formula & symmetry & case & functional & remark & highest Γ-point phonon frequency [cm⁻¹] \\
\hline
Al1 Cs2 H6 Na1 & Fm-3m, #225 & - & LDA & without LO-TO splitting & 1434 \\
Ag1 Cd1 Cu1 Pb1 Se4 & I-4, #82 & - & PBEsol & without LO-TO splitting & 199 \\
cubic tungsten trioxide & - & under +2.25% shear between [001] and [110] & r2SCAN & without LO-TO splitting & 591 \\
Ag1 H3 K1 & I4/mmm, #139 & - & PBEsol & without LO-TO splitting & 1365 \\
Br4 Hg1 Li2 & P-42m, #111 & - & PBEsol+U+D3(BJ)-ATM & without LO-TO splitting & 367 \\
ordered K0.5Li0.5CuBr2 & I222, #23 & uniaxially strained by +0.5% along [010] & PBEsol & without LO-TO splitting & 304 \\
Bi1 Ga1 K2 O4 & P2/m, #10 & - & PBEsol & without LO-TO splitting & 486 \\
Ca2 Mn1 O6 W1 & R3, #146 & - & r²SCAN+U & without LO-TO splitting & 804 \\
Ca2ScAlS5 & Cmc21 & - & r2SCAN & without LO-TO splitting & 534 \\
Cu2 Hg1 S1 Se3 Ti1 & Cm, #8 & under +4.5% shear between [001] and [010] & SevenNet-l3i5+D3(BJ) (machine-learned potential) & without LO-TO splitting & 411 \\
PrCd & Pm-3m & - & r2SCAN & without LO-TO splitting & 104 \\
Hf4 N1 & Cmmm, #65 & - & r2SCAN & without LO-TO splitting & 529 \\
La6Al2O & Fm-3m & - & PBEsol & without LO-TO splitting & 280 \\
Al1 Cu1 Pt2 & Cmmm, #65 & - & LDA & without LO-TO splitting & 288 \\
Fe1 Ti2 & Cmcm, #63 & - & PBEsol & without LO-TO splitting & 319 \\
Hf2Sn & I4/mmm & - & r2SCAN & without LO-TO splitting & 154 \\
C8H6CdCl2N4 & Cmcm, #63 & - & r²SCAN+rVV10 & has imaginary modes; without LO-TO splitting & 3231 \\
Ca1 O12 P3 V2 & C2, #5 & - & r²SCAN+U & without LO-TO splitting & 1181 \\
Al1 Ba1 F6 In1 & P312, #149 & - & PBEsol & without LO-TO splitting & 541 \\
Cd2SnSiAs4 & I-4 & - & PBEsol & without LO-TO splitting & 367 \\
ordered In0.8Al0.2P0.2As0.8 & Imm2, #44 & [100] axis strained by +3%, remaining dimensions unchanged & r2SCAN & without LO-TO splitting & 341 \\
Tl2ZrF6 & P-3m1 & +2% biaxial strain in the (0001) plane & r2SCAN & without LO-TO splitting & 566 \\
RbRuF6 (rubidium hexafluororuthenate(V)) & R-3m, #166 & - & r2SCAN & has imaginary modes; without LO-TO splitting & 654 \\
K3PtH5 & P4/mbm & - & r2SCAN & without LO-TO splitting & 2121 \\
Co4NiPd3 & R-3m & - & PET-OMat-S (machine-learned potential) & without LO-TO splitting & 289 \\
NiB & Cmcm & -1.5% uniaxial strain along [010] & HISS & without LO-TO splitting & 822 \\
Ba1 Mg1 O8 S2 & R-3, #148 & - & PBEsol & without LO-TO splitting & 1142 \\
Au1 Sb1 Sn1 & F-43m, #216 & - & HISS+SOC & without LO-TO splitting & 93 \\
Ga2 Pt7 Sn1 & I4/mmm, #139 & - & PBEsol & without LO-TO splitting & 247 \\
Br1 I1 S2 V1 & P-1, #2 & - & HSE06+D3 & without LO-TO splitting & 635 \\
Ge1 Ni1 Ti1 & Pnma, #62 & +0.75% isotropic strain within the (001) plane & PET-OMat-S+D3(BJ) (machine-learned potential) & without LO-TO splitting & 320 \\
AuCu4Ag & F-43m & - & HSE06 & without LO-TO splitting & 310 \\